Crystal  Space group  Functional  Result
Hf3AuCN  P-3m1  r2SCAN meta-GGA  nearest-neighbour bond length d(Hf–C) 2.24 Å; nearest-neighbour bond length d(Hf–N) 2.26 Å; nearest-neighbour bond length d(Hf–Au) 2.87 Å
ZnCu₂Ba  Pmmn, no. 59  r2SCAN meta-GGA  nearest-neighbour bond length d(Cu–Zn) 2.48 Å; nearest-neighbour bond length d(Ba–Cu) 3.12 Å